DFT results

Measurements on K2Hg3Ge2S8 (Aea2) find a density of 4.674 g/cm³ (α, orthorhombic, from X-ray cell). K2Hg3Ge2S8 (space group Aea2, no. 41) was studied in r²SCAN+rVV10, where its formation energy relative to the convex hull equals 0.0 meV atom⁻¹, its energy of cohesion equals 3.11 eV per atom, its mass density equals 4.70 g/cm³ and its formation energy per atom including spin-orbit coupling equals -0.661 eV per atom.
Within r²SCAN+rVV10, Ra2TeF2 (space group I4/mmm) is found to have a formation energy relative to the convex hull of 0.0 meV atom⁻¹, an energy of cohesion of 4.82 eV per atom, a mass density of 7.17 g/cm³ and a formation energy per atom including spin-orbit coupling of -3.289 eV per atom.
RbNaLiSb (space group R3m, no. 160) was studied in r²SCAN+rVV10, where its formation energy relative to the convex hull equals 59 meV atom⁻¹, its energy of cohesion equals 2.16 eV per atom, its mass density equals 2.81 g/cm³ and its formation energy per atom including spin-orbit coupling equals -0.565 eV per atom.
CsCd2NpBr8 (space group P-3, no. 147) was studied in r²SCAN+rVV10, where its formation energy relative to the convex hull equals 90 meV atom⁻¹, its energy of cohesion equals 3.13 eV per atom, its mass density equals 4.87 g/cm³ and its formation energy per atom including spin-orbit coupling equals -1.425 eV per atom.
Within r²SCAN+U, K2MnSi3O8 (space group P1, no. 1) is found to have a formation energy relative to the convex hull of 4 meV atom⁻¹ and a mass density of 2.77 g/cm³.
Within r²SCAN+rVV10, C15H17O4P (space group P21) is found to have a formation energy relative to the convex hull of 145 meV atom⁻¹, an energy of cohesion of 4.93 eV per atom and a mass density of 1.42 g/cm³.
Within r²SCAN+rVV10, YSb3Se6 (space group P21/m, no. 11) is found to have a formation energy relative to the convex hull of 12 meV atom⁻¹, an energy of cohesion of 3.65 eV per atom, a mass density of 5.56 g/cm³ and a formation energy per atom including spin-orbit coupling of -0.746 eV per atom.
ScGaO3 (space group P63/mmc) was studied in r²SCAN, where its formation energy relative to the convex hull equals 14 meV atom⁻¹, its energy of cohesion equals 6.04 eV per atom and its mass density equals 4.91 g/cm³.
Ba2CaMg (space group P4/mmm, no. 123) was studied in r²SCAN, where its formation energy relative to the convex hull equals 36 meV atom⁻¹, its energy of cohesion equals 1.98 eV per atom and its mass density equals 2.91 g/cm³.
Within r²SCAN+rVV10, HgReO4Cl (space group C2/m) is found to have a formation energy relative to the convex hull of 27 meV atom⁻¹, an energy of cohesion of 4.40 eV per atom, a mass density of 6.14 g/cm³ and a formation energy per atom including spin-orbit coupling of -1.320 eV per atom.
C10H20O6 (space group P21) was studied in r²SCAN+rVV10, where its formation energy relative to the convex hull equals 149 meV atom⁻¹, its energy of cohesion equals 4.37 eV per atom and its mass density equals 1.37 g/cm³.
In the lab, Na3CaB5O10 (P-1) shows a density of 2.429 g/cm³ (single crystal, calculated from X-ray cell, X-ray diffraction). Within r²SCAN, Na3CaB5O10 (space group P-1, no. 2) is found to have a formation energy relative to the convex hull of 3 meV atom⁻¹, an energy of cohesion of 6.02 eV per atom and a mass density of 2.44 g/cm³.
AgTaTeO6 (space group P-31c, no. 163) was studied in r²SCAN, where its formation energy relative to the convex hull equals 36 meV atom⁻¹, its energy of cohesion equals 4.99 eV per atom, its mass density equals 6.88 g/cm³ and its formation energy per atom including spin-orbit coupling equals -1.627 eV per atom.
C11H9BrCl2O2 (space group P-1, no. 2) was studied in r²SCAN+rVV10, where its formation energy relative to the convex hull equals 238 meV atom⁻¹, its energy of cohesion equals 4.82 eV per atom and its mass density equals 1.88 g/cm³.
Within r²SCAN+U, Ag2MgCoF6 (space group P21/c) is found to have a formation energy relative to the convex hull of 2 meV atom⁻¹ and a mass density of 5.60 g/cm³.
When Cs2TiF6 (P-3m1) is measured, the density is 4.1 g/cm³. Within r²SCAN, Cs2TiF6 (space group Fm-3m) is found to have a formation energy relative to the convex hull of 7 meV atom⁻¹, an energy of cohesion of 4.80 eV per atom and a mass density of 3.85 g/cm³.